compound  space group  system  theory  remark  result
LaNiSi (lanthanum nickel silicide)  I41md  same cell size and shape as SmNiSi  HSE06  -  density of states within about 0.2 eV of the Fermi energy 0.502 states/eV per atom
strontium orthotitanate  P21/c  -  r2SCAN with spin–orbit coupling  -  valence-band spin-splitting energy 0.00 meV; linear-in-k valence-band spin-splitting parameter 0.00 eV Å; conduction-band spin splitting 0.00 meV; conduction-band spin-splitting constant α 0.00 eV Å
Ag3TaTe2Se2  Cmm2  -  r2SCAN and r2SCAN+rVV10  signs depend on the cell's orientation  Pockels tensor component r51 0.92 pm/V; Pockels tensor component r33 -0.52 pm/V; Pockels tensor component r13 0.17 pm/V; Pockels tensor component r42 0.15 pm/V; Pockels tensor component r23 -0.06 pm/V
Y3ScIn intermetallic  Cmcm  -  r²SCAN  -  unscreened plasma frequency 1.68 eV; RMS Fermi velocity 2.05 ×10⁵ m/s; product of resistivity and mean free path 39.3 ×10⁻¹⁶ Ω m²; smallest intraband plasma frequency 1.09 eV; largest principal plasma frequency 1.93 eV; resistivity × MFP along the best axis 30.6 ×10⁻¹⁶ Ω m²
Bi2Nb5O4 (bismuth niobium oxide)  I4/mmm  -  r2SCAN+rVV10  -  calculated band gap 0.00 eV
MgHfPd2 intermetallic  Cmmm  -  PBEsol  -  density of states within about 0.4 eV of the Fermi energy 0.601 states/eV per atom
Zn2Pt5Cu  I4/mmm  -  rVV10  doubtful  density of states within about 0.2 eV of the Fermi energy 0.644 states/eV per atom
Rb2SrMgBi2  P-4m2  on the lattice of Cs2SrMgBi2  PBEsol  -  lowest zone-centre optic mode frequency (negative when imaginary) 42.72 cm⁻¹
Sr3Ga3Si2 (strontium gallium silicide)  Cmcm  -  r²SCAN  -  ε2^inter(0.5 eV) 14; ε2^inter(0.75 eV) 21; ε2^inter(1 eV) 18; ε2^inter(1.25 eV) 20; ε2^inter(1.5 eV) 15; ε2^inter(2 eV) 15
BaBiPtO6  P312  -  r²SCAN  may be too low, without LO-TO splitting  phonon cutoff frequency 643 cm⁻¹
La3GeTe2  Immm  -  r2SCAN+rVV10  -  number of electrons in occupied 5d states per La atom 2.1; number of electrons in occupied 4f states per La atom 0.2; occupied La 4f band center relative to the Fermi level -2.01 eV; number of electrons in occupied 4s states per Ge atom 1.4; occupied Ge 4s band center relative to the Fermi level -7.70 eV; number of electrons in occupied 4p states per Ge atom 3.1
crystalline IrMo on amorphous HfO2 with 2 O/nm² between them  -  -  r²SCAN  a learned potential made the glass  work function of the separated electrode 5.214 eV; work of separation with slabs frozen at the interface geometry 2.525 J m⁻²